Simulation summary

DFT-r2SCAN run on CdBa2H6 (space group No. 225) finished: net moment per formula unit = 0.00 μB
PBE+U run on CoCr3Li3O8 (space group No. 12) (remark: another spin order may be lower) finished: magnetic moment = 2.00 μB/formula unit
DFT-r2SCAN run on GaTa6C4 (space group No. 63) finished: magnetic moment = 0.00 μB/formula unit
DFT-r2SCAN run on SnNa5Te (space group No. 123) finished: net magnetic moment = 0.00 μB/formula unit
DFT-r2SCAN run on Mn2NaAsS (space group No. 156) finished: total magnetic moment = 0.00 μB/formula unit
DFT-r2SCAN run on Ni3PdCo3 (space group No. 107) (remark: another spin order may be lower) finished: total magnetic moment per formula unit = 8.08 μB
DFT-r2SCAN run on TcNaF5 (space group No. 15) finished: total spin moment = 0.00 μB per formula unit
r2SCAN+U run on Mn7BO12 (space group No. 142) finished: net magnetic moment = 28.0 μB per formula unit
PBE+U run on Gd3WC7 (space group Cmcm) (remark: another spin order may be lower) finished: magnetic moment = 21.95 μB per formula unit
DFT-r2SCAN run on Mo3NbAl8N16H8 (space group No. 164) finished: magnetic moment = 0.00 μB/formula unit
PBEsol+SOC run on Sn2TiIn3O6 (space group No. 12) (remark: another spin order may be lower) finished: total magnetic moment per formula unit = 0.90 μB
DFT-r2SCAN run on Li2BF5 (space group No. 141) finished: total magnetization per formula unit = 0.00 Bohr magnetons
DFT-r2SCAN run on Sn2NaCs (space group No. 14) finished: total magnetic moment per formula unit = 0.00 μB
DFT-r2SCAN run on In3YN4 (space group No. 62) finished: total magnetic moment per formula unit = 0.00 μB
MS1 run on Ni4Co4Fe (space group No. 139) finished: magnetic moment per formula unit = 12.46 μB
r2SCAN+rVV10 run on CuAgTl2Te2 (space group No. 31) finished: total magnetic moment per formula unit = 0.00 μB
DFT-r2SCAN run on FeIr2Cd3 (space group P4/mmm) (remark: not the ground state) finished: magnetic moment = 3.29 μB per formula unit
HSEsol run on w-boron nitride finished: total spin moment = 0.00 μB/formula unit
DFT-r2SCAN run on FeTa3N (space group No. 63) finished: net magnetic moment = 0.00 μB/formula unit
PBEsol+SOC run on Rh4Co (space group No. 87) (remark: another spin order may be lower) finished: net moment = 2.08 μB/formula unit
DFT-HSE06 run on Co4Fe3Ge2 (space group No. 164) finished: total magnetic moment = 16.06 μB/formula unit
r2SCAN+rVV10 run on CuIn2Te3I (space group Cm) finished: magnetic moment = 0.00 μB/formula unit
optB86b-vdW run on TlGeIBr2 (space group No. 8) finished: total spin moment = 0.00 μB per formula unit
DFT-PBEsol run on YZrN2 (space group R-3m) finished: magnetic moment per formula unit = 0.00 μB
DFT-r2SCAN run on Pt2NiCo5 (space group No. 38) finished: total spin moment = 11.4 μB/formula unit
DFT-r2SCAN run on Cr3AlB2 (space group Pmm2) finished: total magnetic moment per formula unit = 0.00 μB
r2SCAN+U run on Fe3Ca2O7 (space group No. 2) finished: magnetic moment = 0.00 μB/formula unit
DFT-r2SCAN run on OsCeSi (space group No. 129) (remark: the magnetic order is undecided) finished: total magnetization per formula unit = 0.00 Bohr magnetons
DFT-r2SCAN run on Zr4FeCo (space group I422) finished: magnetic moment = 0.00 μB/formula unit
DFT-PBE run on SrRu4Rh2As4 (space group Amm2) finished: total spin moment per formula unit = 0.00 μB
DFT-r2SCAN run on W2TaN5 (space group No. 61) finished: total spin moment per formula unit = 0.00 μB
DFT-r2SCAN run on Tl2Pd3Te2 (space group No. 166) finished: magnetic moment = 0.00 μB/formula unit